HSE06 hybrid DFT predicts that Na4LiI5 (space group R-3m) has a cell volume (hexagonal axes) of 980.5 Å³ and a number of formula units Z of 3.

DFT-LDA predicts that NNb2Ru (space group P-6m2) has a volume of the unit cell of 52.03 Å³ and a number of atoms in the cell of 4.